When Sr2Cu2TiSe5 [C2/m] is calculated with MACE-MPA-0 (machine-learned potential), the conventional cell volume (Z = 2) is 468.6 Å³.
We ran r²SCAN on BaPt(AsO4)2 [C2/m, no. 12] and found that its conventional cell volume is 348.2 Å³, its number of formula units Z is 2 and its volume per atom is 14.51 Å³.
When SrCa(CO3)2 [Pmc21, no. 26] is calculated with r2SCAN+rVV10, the conventional cell volume is 236.8 Å³, the number of formula units Z is 2 and the volume per atom is 11.84 Å³.
We ran r²SCAN on Zn3NiO4 [Cmmm, no. 65] (remark: not the ground state) and found that its conventional cell volume is 152.9 Å³, its number of atoms in the cell is 16 and its volume per atom is 9.556 Å³.
When Pt3O8 [R-3, no. 148] is calculated with PBEsol, the conventional cell volume (hexagonal axes) is 348.0 Å³ and the number of atoms in the cell is 33.
When Cd2WMoN4 [P-6m2, no. 187] is calculated with AM05, the conventional cell volume (8 atoms) is 89.90 Å³.
When MgTiAgIn [P4mm, no. 99] is calculated with r²SCAN, the conventional cell volume (Z = 1) is 75.75 Å³.
When Rb6Ge2O7 [P21/c, no. 14] is calculated with r²SCAN, the conventional cell volume (Z = 2) is 611.4 Å³.
When TaWNi12Ga2 [I4/mmm, no. 139] is calculated with r²SCAN, the conventional cell volume is 366.2 Å³ and the number of atoms in the cell is 32.
We ran r²SCAN on PuCrH9 [P-6m2, no. 187] and found that its conventional cell volume (11 atoms) is 76.01 Å³.
We ran vdW-DF3-opt1 on Hf3Ga5 [Pmmm] and found that its conventional cell volume is 137.9 Å³ and its number of formula units Z is 1.
We ran SevenNet-0 (machine-learned potential) on ZnIn4P4S [R3m, no. 160] and found that its conventional cell volume (hexagonal axes, Z = 3) is 763.7 Å³ and its volume per atom is 25.46 Å³.
We ran r²SCAN on BaIrAs2 [Cmcm] and found that its conventional cell volume is 367.5 Å³ and its number of formula units Z is 4.
We ran r2SCAN+rVV10 on Na3Mo2Br9 [Cm, no. 8] and found that its conventional cell volume (Z = 2) is 813.1 Å³.
When Hf2NS [P4/mmm, no. 123] is calculated with PBEsol, the conventional cell volume (4 atoms) is 56.08 Å³.
When Sm5Bi6 [P4/nmm, no. 129] is calculated with r2SCAN+rVV10, the conventional cell volume is 709.3 Å³, the number of atoms in the cell is 22 and the volume per atom is 32.24 Å³.
When Cu2Zn2Ge [P-3m1, no. 164] is calculated with PBEsol, the conventional cell volume is 71.29 Å³ and the number of formula units Z is 1.
When W5Ta [Cmmm, no. 65] is calculated with PW91, the conventional cell volume is 198.2 Å³ and the number of formula units Z is 2.
When Ca3Cu11 [Immm, no. 71] is calculated with r²SCAN, the conventional cell volume is 460.3 Å³ and the number of formula units Z is 2.
We ran vdW-DF3-opt2 on Sr3Ca2Bi2O2 [P-4m2, no. 115] and found that its conventional cell volume is 239.5 Å³ and its number of atoms in the cell is 9.
We ran r2SCAN+rVV10 on SnSb2Te4 [R-3m, no. 166] and found that its conventional cell volume (hexagonal axes, Z = 3) is 682.7 Å³.
We ran r²SCAN on Hf4Nb2CN5 [P-3m1] and found that its conventional cell volume (12 atoms) is 136.3 Å³ and its volume per atom is 11.36 Å³.
We ran MACE-MPA-0 (machine-learned potential) on La5YAu4Cd2 [I4mm, no. 107] and found that its conventional cell volume is 662.4 Å³ and its number of formula units Z is 2.
When Nb3IrB3 [C2/m, no. 12] is calculated with PBE, the conventional cell volume (28 atoms) is 333.2 Å³ and the volume per atom is 11.90 Å³.